Computed values

DFT (r2SCAN) gives Li7 Nb1 O6 in R3 a band edge's slope at 300 K (conduction edge at a fixed lattice) of -0.33 meV/K, a band edge's zero point shift (conduction edge at a fixed lattice) of -491 meV and a band edge's shift at 300 K (conduction edge at a fixed lattice) of -535 meV.

DFT (r2SCAN) predicts that Hf2 O6 Ti1 in P4₂/mnm has a band edge's slope at 300 K (conduction edge at a fixed lattice) of -0.10 meV/K, a band edge's zero point shift (conduction edge at a fixed lattice) of -341 meV and a band edge's shift at 300 K (conduction edge at a fixed lattice) of -348 meV.

DFT (r2SCAN) gives ordered Hg₀.₂₅Cd₀.₇₅Te in P-43m a band edge's slope at 300 K (conduction edge at a fixed lattice) of -0.02 meV/K, a band edge's zero point shift (conduction edge at a fixed lattice) of -10 meV and a band edge's shift at 300 K (conduction edge at a fixed lattice) of -13 meV.

DFT (r2SCAN) gives SrAl₂S₄ (strontium thioaluminate) in Cccm a band edge's slope at 300 K (valence edge at a fixed lattice) of 0.44 meV/K, a band edge's zero point shift (valence edge at a fixed lattice) of 127 meV and a band edge's shift at 300 K (valence edge at a fixed lattice) of 214 meV.

DFT (r2SCAN) predicts that Ba1 Cu1 S3 Sc1 in Cmcm has a band edge's slope at 300 K (valence edge at a fixed lattice) of 0.10 meV/K, a band edge's zero point shift (valence edge at a fixed lattice) of 57 meV and a band edge's shift at 300 K (valence edge at a fixed lattice) of 71 meV.

DFT (r2SCAN) gives YVO₄ (yttrium vanadate) in I4₁/amd a band edge's slope at 300 K (valence edge at a fixed lattice) of 0.43 meV/K, a band edge's zero point shift (valence edge at a fixed lattice) of 300 meV and a band edge's shift at 300 K (valence edge at a fixed lattice) of 375 meV.

DFT (r2SCAN) predicts that YAl7N8 in Cm has a band edge's slope at 300 K (conduction edge at a fixed lattice) of -0.25 meV/K, a band edge's zero point shift (conduction edge at a fixed lattice) of -156 meV and a band edge's shift at 300 K (conduction edge at a fixed lattice) of -193 meV.

DFT (r2SCAN) gives In6 O12 W1 in R-3 a band edge's slope at 300 K (conduction edge at a fixed lattice) of -0.25 meV/K, a band edge's zero point shift (conduction edge at a fixed lattice) of -126 meV and a band edge's shift at 300 K (conduction edge at a fixed lattice) of -168 meV.